{"formula": "Y2Ni4InGa3", "sg": "P-4m2", "xc": "r2SCAN", "fractional change in magnetic moment per fractional change in volume": 1.90}
{"formula": "VRh4CuGa2", "sg": "P4/mmm", "xc": "r2SCAN", "fractional change in magnetic moment per fractional change in volume": 1.60, "incompressibility K [GPa]": 219}